Simulation summary

Compound  Symmetry  Case  Functional  Long-wave refractive index by independent particles  Long-wave birefringence by independent particles
Sn4GeTe4Se  R3m, No. 160  gap: own, wavelength: 589, thickness: 500  r2SCAN with independent particles and r2SCANh's gap, at long wavelengths  5.20  0.235
C7H2N2S2F3  P-1, No. 2  gap: HSE06, wavelength: 589, thickness: 500  r2SCAN with independent particles and HSE06's gap, at long wavelengths  2.07  0.135